First-principles data

Formula & Symmetry & Case & Functional & Remark & Result \\
\hline
CuCaAs2 & Cmcm & - & r2SCAN & - & mean Bader charge (Ca) 1.45 e; mean Bader charge (Cu) 0.06 e; mean Bader charge (As) -0.76 e \\
a-ZrO2 & - & Ti_i center, mean over sites & HSE06 & this method failed its lab check; a learned potential made the glass & effective correlation energy U (charge +3) 1.05 eV; effective correlation energy U (charge +2) 0.58 eV \\